Simulation summary

formula	symmetry	functional	result
Y4SiBiSe2	P2/m	r2SCAN+rVV10	band center ε_6p − EF of occupied Bi states -2.70 eV; number of electrons in occupied 4p states per Se atom 4.7; band center ε_4p − EF of occupied Se states -4.67 eV
AgMgIn2Te4	No. 42	r2SCAN+rVV10	band center ε_5s − EF of occupied Te states -11.96 eV; number of electrons in occupied 5p states per Te atom 4.6; band center ε_5p − EF of occupied Te states -3.41 eV
TiSbSe3	No. 62	r2SCAN+rVV10	band center ε_4p − EF of occupied Se states -3.55 eV